Simulation summary

Formula; Symmetry; Functional; Bulk elastic modulus [GPa]
L12 ZrPt3; Pm-3m; DFT-r2SCAN; 242